Calculated properties

1. Tl2Cr2TeS6 in C2/m, no. 12: r2SCAN shifted to the HSE06 gap refractive index at 589 nm (at 37° from c) 2.94, refractive index at 589 nm (along b) 3.20, refractive index at 589 nm (at 23° from a) 3.39
2. Ca3Au2Al7 intermetallic in R-3m, no. 166: DFT-r2SCAN volume 20 Å³/atom